Simulation summary

| Crystal | Space group | Case | Functional | Remark | Result |
|---|---|---|---|---|---|
| Ba2PtCu | R3m | -1.5% biaxial strain in the (0001) plane | r²SCAN+SOC | - | near-Fermi-level density of states (DOS, window half-width ≈ 0.2 eV) 0.889 states/eV per atom; Fermi velocity averaged over the Fermi surface 3.067 10⁵ m/s; strain energy per atom 4.178 meV atom⁻¹; average of the two in-plane principal stresses (tension taken as positive) -1.170 GPa |
| B1 plutonium monoantimonide(001) surface | - | t_film = 15.4 Å | PBEsol | - | near-Fermi-level density of states (DOS, window half-width ≈ 0.2 eV) 4.818 states/eV per atom; near-E_F spin polarization 97.45 %; largest local spin magnetic moment μ_spin 4.907 Bohr magnetons |
| Ti-Nb-W-Al compound TiNb3W3Al | R3 | - | HSE06 | - | near-Fermi-level density of states (DOS, window half-width ≈ 0.2 eV) 0.390 states/eV per atom |
| HfZr3Ni2Ge2Si2 | Cm | external pressure of 10 GPa | PBEsol | - | near-Fermi-level density of states (DOS, window half-width ≈ 0.2 eV) 0.554 states/eV per atom |
| Ni-Ga compound Ni3Ga | I4/mmm | - | HSE06 | - | near-Fermi-level density of states (DOS, window half-width ≈ 0.2 eV) 0.521 states/eV per atom; Fermi velocity averaged over the Fermi surface 4.195 10⁵ m/s |
| Heusler HfPd2Sn | Fm-3m | -1.6% biaxial strain in the (001) plane | PBEsol | - | near-Fermi-level density of states (DOS, window half-width ≈ 0.2 eV) 0.398 states/eV per atom; Fermi velocity averaged over the Fermi surface 5.131 10⁵ m/s; strain energy per atom -1.060 meV atom⁻¹; average of the two in-plane principal stresses (tension taken as positive) 0.535 GPa |
| Mn5Fe2Co3 | P4/mmm | -2% biaxial strain in the (100) plane | PBEsol | doubtful: the average over energy may be far from the value at the Fermi level itself, and can even change the other way | near-Fermi-level density of states (DOS, window half-width ≈ 0.2 eV) 0.965 states/eV per atom |
| Hf2TaNiSi4 (hafnium tantalum nickel silicide) | Pmm2 | - | r2SCAN | - | near-Fermi-level density of states (DOS, window half-width ≈ 0.2 eV) 0.476 states/eV per atom |
| Zr-Fe-Ir-In compound ZrFeIrIn | F-43m | fixed TiFeIrIn cell | PBEsol | - | near-Fermi-level density of states (DOS, window half-width ≈ 0.2 eV) 0.187 states/eV per atom; Fermi velocity averaged over the Fermi surface 2.739 10⁵ m/s; largest local spin magnetic moment μ_spin 0.000 Bohr magnetons |
| SmCo2Si2 | I4/mmm | - | HSE06 | - | near-Fermi-level density of states (DOS, window half-width ≈ 0.2 eV) 0.550 states/eV per atom; near-E_F spin polarization 49.61 %; largest local spin magnetic moment μ_spin 5.612 Bohr magnetons |
| VF2Cl2 | P2/c | - | optB88-vdW+SOC | - | near-Fermi-level density of states (DOS, window half-width ≈ 0.2 eV) 0.653 states/eV per atom; largest local spin magnetic moment μ_spin 0.972 Bohr magnetons; maximum absolute site-resolved orbital moment m_orb 0.048 Bohr magnetons |
| Ta2HfB6 (tantalum hafnium boride) | P6/mmm | fixed Ta2NbB6 cell | r2SCAN | - | near-Fermi-level density of states (DOS, window half-width ≈ 0.2 eV) 0.236 states/eV per atom |
| Ag-Cu compound AgCu | R-3m | uniaxially strained by +0.75% along [0001] | LDA | - | near-Fermi-level density of states (DOS, window half-width ≈ 0.2 eV) 0.290 states/eV per atom; Fermi velocity averaged over the Fermi surface 12.13 10⁵ m/s |
| Ti3TaC2N2 | R-3m | +2.25% biaxial strain in the (10-10) plane | PBEsol | - | near-Fermi-level density of states (DOS, window half-width ≈ 0.2 eV) 0.362 states/eV per atom; strain energy per atom 18.53 meV atom⁻¹; average of the two in-plane principal stresses (tension taken as positive) 12.99 GPa |
| In3S4 | Cmmm | -3% uniaxial strain along [010], other dimensions held | vdW-DF-cx | - | near-Fermi-level density of states (DOS, window half-width ≈ 0.2 eV) 0.138 states/eV per atom; axial stress under uniaxial loading (tensile positive) -4.077 GPa |
| Fe-Co-Pd compound FeCo3Pd3 | Imm2 | (010)-oriented surface, t_film = 7.1 Å | PBEsol | - | near-Fermi-level density of states (DOS, window half-width ≈ 0.2 eV) 1.094 states/eV per atom; near-E_F spin polarization -71.16 %; largest local spin magnetic moment μ_spin 2.995 Bohr magnetons |
| Ca-Zr-Mo compound CaZr2Mo | P4/mmm | - | r2SCAN | - | near-Fermi-level density of states (DOS, window half-width ≈ 0.2 eV) 0.827 states/eV per atom; Fermi velocity averaged over the Fermi surface 2.662 10⁵ m/s |
| Pd-In-Sn compound PdInSn | Ima2 | - | r2SCAN | - | near-Fermi-level density of states (DOS, window half-width ≈ 0.2 eV) 0.334 states/eV per atom |
| Mg-Zr-Ti compound Mg2ZrTi | - | thin (110)-oriented layer, ~8 Å thick, outermost Mg replaced by Zn | PBEsol | - | near-Fermi-level density of states (DOS, window half-width ≈ 0.2 eV) 1.031 states/eV per atom |
| Sr-Ni-Mn compound SrNiMn2 | R3m | - | HSE06 | not the ground state | near-Fermi-level density of states (DOS, window half-width ≈ 0.2 eV) 0.476 states/eV per atom; near-E_F spin polarization -28.22 %; largest local spin magnetic moment μ_spin 4.374 Bohr magnetons |
| WC | F-43m | - | BEEF-vdW | - | near-Fermi-level density of states (DOS, window half-width ≈ 0.2 eV) 0.567 states/eV per atom; Fermi velocity averaged over the Fermi surface 4.135 10⁵ m/s; relative energy vs. the P4/nmm polymorph 270.9 meV atom⁻¹ |
| Ta3TiC2Sn2 | P3m1 | - | optB88-vdW | - | near-Fermi-level density of states (DOS, window half-width ≈ 0.2 eV) 0.449 states/eV per atom |
| Co-Sn-Pb compound Co2Sn3Pb | Fmm2 | external pressure of 2 GPa | rev-vdW-DF2 | - | near-Fermi-level density of states (DOS, window half-width ≈ 0.2 eV) 0.551 states/eV per atom |
| TiVS2Se2 | P-3m1 | - | r²SCAN+D3(BJ)+SOC | - | near-Fermi-level density of states (DOS, window half-width ≈ 0.2 eV) 0.340 states/eV per atom; largest local spin magnetic moment μ_spin 1.276 Bohr magnetons; maximum absolute site-resolved orbital moment m_orb 0.022 Bohr magnetons |